Computed values

According to DFT-r2SCAN, tetragonal Sc₅Zn₄Al [P4/mmm] has a ΔE_hull of 0.0 meV per atom, an atomisation energy per atom of 3.39 eV atom⁻¹, a density of states at the Fermi level of 0.67 per eV per atom, an unenhanced Sommerfeld coefficient γ of 15.8 mJ/(mol K²) and a ρ_calc of 4.58 g/cm3.
According to DFT-PBEsol, tetragonal Bi₂O₂Te [I4/mmm] has a lowest zone-center optical phonon frequency (negative if imaginary) of 55.03 cm-1, an isotropically averaged linear thermal expansion coefficient (TEC) at 300 K of 16.79 10⁻⁶/K, a Grüneisen γ(300 K) of 2.079, a Cp (300 K) of 117.55 J/(mol K) and a 298.15 K entropy of 180.35 J/(mol K).
At the DFT-PBEsol level, tetragonal Cu₂CdGeTe₄ [I4̄2m] shows a lowest zone-center optical phonon frequency (negative if imaginary) of 39.63 cm-1, an isotropically averaged linear thermal expansion coefficient (TEC) at 300 K of 7.608 10⁻⁶/K, a Grüneisen γ(300 K) of 0.861, a Cp (300 K) of 193.76 J/(mol K) and a 298.15 K entropy of 339.12 J/(mol K).
At the DFT-r2SCAN level, tetragonal Pd₉GaSn₂ [I4mm] shows a ΔE_hull of 25 meV per atom, an atomisation energy per atom of 4.33 eV atom⁻¹, a density of states at the Fermi level of 0.38 per eV per atom, an unenhanced Sommerfeld coefficient γ of 10.7 mJ/(mol K²), a ρ_calc of 11.24 g/cm3 and a spin-orbit-corrected formation energy per atom of -0.473 eV atom⁻¹.
According to DFT-r2SCAN, Y4Ru2CuZn [R-3m] has a ΔE_hull of 21 meV per atom, an atomisation energy per atom of 4.64 eV atom⁻¹, a density of states at the Fermi level of 0.64 per eV per atom, an unenhanced Sommerfeld coefficient γ of 12.00 mJ/(mol K²) and a ρ_calc of 6.97 g/cm3.
According to DFT-r2SCAN, orthorhombic WCrB [Pmma] has a ΔE_hull of 29 meV per atom, an atomisation energy per atom of 6.16 eV atom⁻¹, a density of states at the Fermi level of 0.39 per eV per atom, an unenhanced Sommerfeld coefficient γ of 2.79 mJ/(mol K²), a ρ_calc of 12.75 g/cm3 and a spin-orbit-corrected formation energy per atom of -0.266 eV atom⁻¹.
According to PBEsol+DMFT, tetragonal ZrVAg₂Ga₄ [P4mm] has an electronic specific heat coefficient Cel/T of 34.464 mJ/(mol K²).
At the PBEsol+DMFT level, orthorhombic NbAl₂ [Cmmm] shows an electronic specific heat coefficient Cel/T of 3.471 mJ/(mol K²).
At the DFT-r2SCAN level, ThCo2As2 [P4/nmm] shows a ΔE_hull of 9 meV per atom, an atomisation energy per atom of 5.00 eV atom⁻¹, a density of states at the Fermi level of 0.32 per eV per atom, an unenhanced Sommerfeld coefficient γ of 3.75 mJ/(mol K²), a ρ_calc of 10.23 g/cm3 and a spin-orbit-corrected formation energy per atom of -0.769 eV atom⁻¹.
According to r²SCAN+rVV10, orthorhombic CdC₂H₃PO₃·H₂O [Pmn2₁] has a S_vib(50 K) of 21 J/(mol K), a S_vib(100 K) of 60 J/(mol K), a S_vib(200 K) of 133 J/(mol K), a S_vib(298 K) of 191 J/(mol K), a S_vib(600 K) of 330 J/(mol K) and a S_vib(1000 K) of 458 J/(mol K).
According to DFT-r2SCAN, orthorhombic MnNi₄Pt [Cmmm] has a ΔE_hull of 39 meV per atom, an atomisation energy per atom of 4.80 eV atom⁻¹, a density of states at the Fermi level of 0.67 per eV per atom, an unenhanced Sommerfeld coefficient γ of 9.48 mJ/(mol K²), a ρ_calc of 11.27 g/cm3 and a spin-orbit-corrected formation energy per atom of -0.210 eV atom⁻¹.
At the PBEsol+DMFT at 600 K with a fixed double counting level, Ti2Mn3Ga [P63/mmc] (double counting: fixed, bands: pbesol, kelvin: 600) shows a relative DMFT spectral weight of the magnetic ions at the poorer gap edge (taken as 0 for no gap or a gap set by a wide band) of 0.00 % and an electronic heat capacity coefficient by DMFT of 28.8 mJ/(mol K²).
At the DFT-r2SCAN level, tetragonal Mn₃Ir [P4/mmm] shows a ΔE_hull of 94 meV per atom, an atomisation energy per atom of 4.47 eV atom⁻¹, a density of states at the Fermi level of 0.46 per eV per atom, an unenhanced Sommerfeld coefficient γ of 4.32 mJ/(mol K²), a ρ_calc of 10.42 g/cm3 and a spin-orbit-corrected formation energy per atom of -0.262 eV atom⁻¹. When Mn3Ir (L12 (AuCu3 type), Pm-3m) is measured, the density is 11070 kg/m³, or 11.07 g/cm³.
According to PBEsol+DMFT, orthorhombic Co₃Pb [Cmcm] has an electronic specific heat coefficient Cel/T of 61.04 mJ/(mol K²).
According to DFT-r2SCAN, cubic MgRhCuZn [F4̄3m] has a ΔE_hull of 42 meV per atom, an atomisation energy per atom of 3.44 eV atom⁻¹, a density of states at the Fermi level of 0.38 per eV per atom, an unenhanced Sommerfeld coefficient γ of 3.60 mJ/(mol K²) and a ρ_calc of 7.76 g/cm3.
At the r²SCAN+rVV10 level, amorphous Ge40Ga26Se34 (remark: a learned potential made the glass) shows a vibrational entropy at 300 K of 4.43 k_B per atom and a ZPVE of 29.3 meV per atom.
According to DFT-r2SCAN, cubic ZnS₂ [Pa3̄] has a S_vib(50 K) of 7.8 J/(mol K), a S_vib(100 K) of 27.3 J/(mol K), a S_vib(200 K) of 62.7 J/(mol K), a S_vib(298 K) of 88.2 J/(mol K), a S_vib(600 K) of 137.7 J/(mol K) and a S_vib(1000 K) of 175.2 J/(mol K).
At the PBEsol+DMFT level, Cu3Au-type VPt₃ shows an electronic specific heat coefficient Cel/T of 41.92 mJ/(mol K²).
At the DFT-r2SCAN level, trigonal La₃MgP₂N₆ [P3̄m1] shows a ΔE_hull of 56 meV per atom, an atomisation energy per atom of 5.38 eV atom⁻¹, a density of states at the Fermi level of 0.21 per eV per atom, an unenhanced Sommerfeld coefficient γ of 6.0 mJ/(mol K²) and a ρ_calc of 5.62 g/cm3.
According to DFT-r2SCAN, tetragonal RbTlMgF₄ [I4mm] has a constant-volume heat capacity (Cv, 50 K) of 51.8 J/(mol K), a constant-volume heat capacity (Cv, 100 K) of 96.6 J/(mol K), a constant-volume heat capacity (Cv, 200 K) of 140.7 J/(mol K), a constant-volume heat capacity (Cv, 298 K) of 156.8 J/(mol K), a constant-volume heat capacity (Cv, 600 K) of 170.1 J/(mol K) and a constant-volume heat capacity (Cv, 1000 K) of 172.9 J/(mol K).
According to a learned potential, harmonic, on a structure that the potential relaxed and DFT didn't, orthorhombic BaY₂O₄ [Pnma] has an edge ratio ν_high/ν_low of the lowest-lying vibrational band gap predicted by an ML potential (1 for a gapless spectrum) of 1.05, a zero-point energy from a machine-learned potential of 52.8 meV per atom and a vibrational entropy at 298 K by a learned potential of 160.3 J/(mol K).
According to DFT-r2SCAN, Mn2Co3IrAl2 [P-4m2] has a ΔE_hull of 37 meV per atom, an atomisation energy per atom of 4.83 eV atom⁻¹, a density of states at the Fermi level of 0.40 per eV per atom, an unenhanced Sommerfeld coefficient γ of 7.60 mJ/(mol K²), a ρ_calc of 9.20 g/cm3 and a spin-orbit-corrected formation energy per atom of -0.464 eV atom⁻¹.
According to r²SCAN+U, trigonal Ac₃Zn₂CoO₉ [P3̄m1] has a ΔE_hull of 31 meV per atom, a density of states at the Fermi level of 0.10 per eV per atom, an unenhanced Sommerfeld coefficient γ of 3.6 mJ/(mol K²), a ρ_calc of 9.19 g/cm3 and a spin-orbit-corrected formation energy per atom of -2.560 eV atom⁻¹.
According to DFT-r2SCAN, tetragonal Y₂RuPtC [P4/mmm] has a ΔE_hull of 95 meV per atom, an atomisation energy per atom of 6.26 eV atom⁻¹, a density of states at the Fermi level of 0.43 per eV per atom, an unenhanced Sommerfeld coefficient γ of 5.10 mJ/(mol K²), a ρ_calc of 8.72 g/cm3 and a spin-orbit-corrected formation energy per atom of -0.673 eV atom⁻¹.